DFT results

As$_{4}$Ca$_{2}$NpTh (space group P2/m); r2SCAN+rVV10; separation of the two highest valence bands in the VBM spin channel 0.02 eV